## post-perovskite NaIrO3, wavelength: 633, thickness: 10
DFT-PBEsol results
yellowness (b*): 3
chroma: 14
flat-surface solar absorptance: 63 %
visible light transmittance of a film 10 nm thick: 58 %
width of the hyperbolic energy window: 1.40 eV
absolute reflectance anisotropy between polarizations at 633 nm: 16 points

## RbTl2BSe3 in P21, #4
r²SCAN+rVV10 results
E_f: -0.6 eV/atom